DFT-PBE predicts that CeRu4P12 (space group Im-3) has a m_spin(Ce) of 0.00 μ_B.